{"formula": "LaRhSn₂", "sg": "P2₁/m, No. 11", "xc": "HSE06", "conventional cell volume [Å³]": 187.7, "number of formula units Z": 2}
{"formula": "Ge₄SSe₂Te", "sg": "Pm, No. 6", "xc": "r²SCAN+rVV10", "unit cell volume [Å³]": 388.6, "number of atoms in the cell": 16, "volume per atom [Å³]": 24.29}
{"formula": "V₂Co₂Zn", "sg": "P4/mbm, No. 127", "xc": "r²SCAN", "volume of the unit cell [Å³]": 121.2, "number of formula units Z": 2}
{"formula": "Ba₂SmFe₃O₇", "sg": "Fmm2, No. 42", "xc": "PBE+U", "cell volume [Å³]": 1511, "number of formula units Z": 8, "volume per atom [Å³]": 14.53}
{"formula": "Nb₂RuCo₃", "sg": "P6₃/mmc, No. 194", "xc": "r²SCAN", "volume of the conventional unit cell (Z = 2) [Å³]": 162.1, "volume per atom [Å³]": 13.51}
{"formula": "CsCl-type CsI", "xc": "LDA", "unit cell volume [Å³]": 85.78, "number of formula units Z": 1}
{"formula": "CsNaS", "sg": "P63/mmc", "xc": "PET-OMAD-S (machine-learned potential)", "unit-cell volume (6 atoms) [Å³]": 186.6}
{"formula": "Ba₃Mg₂Sc₂As₂O₅", "sg": "I4/mmm, No. 139", "xc": "r²SCAN", "unit cell volume (Z = 2) [Å³]": 521.1}